1. MgPd9Cu2 [P4/mmm], Zn substituting for Cu, 1 in 8: DFT (PBEsol) N(E) within ~0.4 eV of EF 0.878 states/eV per atom
2. monoclinic GeSi12C3 [#8], substitutional boron on the carbon site (site 1 of 3), on 1 of 6 sublattice sites: HISS+SOC N(E) within ~0.4 eV of EF 0.054 states/eV per atom
3. Pd6CuAu2Zn3 [Cmmm], at 10 GPa: BLYP N(E) within ~0.4 eV of EF 0.258 states/eV per atom
4. orthorhombic MnSnSb2O8 [#65]: r²SCAN+rVV10 (remark: not the ground state) N(E) within ~0.4 eV of EF 0.156 states/eV per atom, DOS spin polarization near EF 89.09 %, largest local magnetic moment (spin contribution) 4.224 μB